Simulation summary

## SrDy2O4 [Pnma], at 600 K
r2SCAN meta-GGA results
median speed (heat carriers along the worst direction): 2.1 km/s
median lifetime (heat carriers along the worst direction): 7.0 ps

## Cu3(AsO4)2 [P-1], T = 600 K
r2SCAN meta-GGA results
median speed (heat carriers along the worst direction): 1.1 km/s
median lifetime (heat carriers along the worst direction): 4.0 ps

## La2PtO4 [Cmce], T = 600 K
r2SCAN meta-GGA results
median speed (heat carriers along the worst direction): 2.3 km/s
median lifetime (heat carriers along the worst direction): 3.8 ps

## La2MgO2Se2 [P-4m2], T = 300 K
r2SCAN meta-GGA results
median speed (heat carriers along the worst direction): 1.9 km/s
median lifetime (heat carriers along the worst direction): 40 ps

## Pt2SnS6 [C2/m], at 300 K
r2SCAN+rVV10 results
median speed (heat carriers along the worst direction): 1.1 km/s
median lifetime (heat carriers along the worst direction): 80 ps

## GaGeS [R-3m], T = 600 K
r2SCAN+rVV10 results
median speed (heat carriers along the best direction): 2.0 km/s
median lifetime (heat carriers along the best direction): 12 ps

## ilmenite-type TlSbO3, T = 300 K
r2SCAN+rVV10 results
median speed (heat carriers along the worst direction): 0.74 km/s
median lifetime (heat carriers along the worst direction): 10 ps

## ZnCrP2O7 [P-1], T = 300 K
r2SCAN+U results
median speed (heat carriers along the worst direction): 1.7 km/s
median lifetime (heat carriers along the worst direction): 2.5 ps

## Mg2Ga2Se3S2 [P-3m1], T = 300 K
r2SCAN+rVV10 results
median speed (heat carriers along the best direction): 2.0 km/s
median lifetime (heat carriers along the best direction): 21 ps

## KDyS2 [R-3m], T = 300 K
r2SCAN+rVV10 results
median speed (heat carriers along the worst direction): 1.7 km/s
median lifetime (heat carriers along the worst direction): 32 ps

## SrPdO3 [Cmcm], T = 300 K
r2SCAN meta-GGA results
median speed (heat carriers along the worst direction): 2.5 km/s
median lifetime (heat carriers along the worst direction): 22 ps

## BaMn(PO4)2 [C2/m], T = 600 K
r2SCAN+U results
median speed (heat carriers along the best direction): 2.1 km/s
median lifetime (heat carriers along the best direction): 0.49 ps

## La2(CN2)NCl [Cmmm], at 600 K
r2SCAN meta-GGA results
median speed (heat carriers): 2.4 km/s

## Pb2CdO2Br2 [C2/m], T = 600 K
r2SCAN+rVV10 results
median speed (heat carriers along the best direction): 1.3 km/s
median lifetime (heat carriers along the best direction): 4.5 ps

## Ag2TiTeO6 [R3], T = 300 K
r2SCAN meta-GGA results
median speed (heat carriers along the best direction): 1.8 km/s
median lifetime (heat carriers along the best direction): 2.0 ps

## AgPd(SO4)2 [C2/m], T = 300 K
r2SCAN meta-GGA results
median speed (heat carriers along the worst direction): 1.3 km/s
median lifetime (heat carriers along the worst direction): 5.0 ps

## CuPt3O8 [R-3m], T = 300 K
r2SCAN+rVV10 results
median speed (heat carriers along the worst direction): 1.2 km/s
median lifetime (heat carriers along the worst direction): 61 ps

## MoBr3 [P63/mcm], T = 600 K
r2SCAN+U+rVV10 results
median speed (heat carriers along the worst direction): 0.92 km/s
median lifetime (heat carriers along the worst direction): 5.1 ps

## CsDyZnTe3 [Cmcm], T = 300 K
r2SCAN+rVV10 results
median speed (heat carriers along the best direction): 1.2 km/s
median lifetime (heat carriers along the best direction): 12 ps

## MoCl3 [P-31c], T = 300 K
r2SCAN+U+rVV10 results
median speed (heat carriers along the worst direction): 1.2 km/s
median lifetime (heat carriers along the worst direction): 13 ps

## Ba2CaGa2As4 [C2/m], T = 600 K
r2SCAN+rVV10 results
median speed (heat carriers along the best direction): 1.4 km/s
median lifetime (heat carriers along the best direction): 3.8 ps

## BaAu2SnS4 [I222], at 600 K
r2SCAN+rVV10 results
median speed (heat carriers along the best direction): 1.1 km/s
median lifetime (heat carriers along the best direction): 4.7 ps

## SrGeIrO6 [P-31c], T = 300 K
r2SCAN meta-GGA results
median speed (heat carriers along the worst direction): 1.9 km/s
median lifetime (heat carriers along the worst direction): 15 ps

## betaII-Li2MnSiO4, T = 300 K
r2SCAN+U results
median speed (heat carriers along the best direction): 2.8 km/s
median lifetime (heat carriers along the best direction): 13 ps

## C2H6N4O4PRb [Fdd2], T = 300 K
r2SCAN+rVV10 results
median speed (heat carriers): 2.2 km/s

## In6S7 [P21/m], T = 300 K
r2SCAN meta-GGA results
median speed (heat carriers along the best direction): 1.1 km/s
median lifetime (heat carriers along the best direction): 2.0 ps

## FeI2 [C2/m], at 300 K
r2SCAN+U+rVV10 results
median speed (heat carriers along the best direction): 1.4 km/s
median lifetime (heat carriers along the best direction): 4.9 ps

## AgPd2S3 [P-3m1], T = 600 K
r2SCAN meta-GGA results
median speed (heat carriers along the worst direction): 1.0 km/s
median lifetime (heat carriers along the worst direction): 3.5 ps

## Ag2Sc2TiS6 [P-31m], T = 300 K
r2SCAN meta-GGA results
median speed (heat carriers along the best direction): 2.0 km/s
median lifetime (heat carriers along the best direction): 0.69 ps

## TeO3 [P6322], T = 600 K
r2SCAN meta-GGA results
median speed (heat carriers along the worst direction): 2.8 km/s
median lifetime (heat carriers along the worst direction): 18 ps

## Zn2In2S5 [P63mc], T = 300 K
r2SCAN+rVV10 results
median speed (heat carriers along the worst direction): 1.9 km/s
median lifetime (heat carriers along the worst direction): 73 ps

## La3AgGeS7 [P63], at 300 K
r2SCAN meta-GGA results
median speed (heat carriers along the best direction): 1.7 km/s
median lifetime (heat carriers along the best direction): 11 ps